Computed values

[r2SCAN+rVV10] amorphous 91ZrO₂-9HfO₂ (mol%) (remark: a learned potential made the glass; this method failed its lab check; its conductivities tend to be low): Allen-Feldman thermal conductivity at 600 K = 1.23 W/mK
[r2SCAN+rVV10] a-Ge₂₈Se₃₉S₃₃ (remark: a learned potential made the glass; this method failed its lab check; its conductivities tend to be low): Allen-Feldman thermal conductivity at 100 K = 0.122 W/mK, Allen-Feldman thermal conductivity at 150 K = 0.132 W/mK, Allen-Feldman thermal conductivity at 200 K = 0.137 W/mK, Allen-Feldman thermal conductivity at 250 K = 0.140 W/mK, Allen-Feldman thermal conductivity at 400 K = 0.143 W/mK, Allen-Feldman thermal conductivity at 500 K = 0.144 W/mK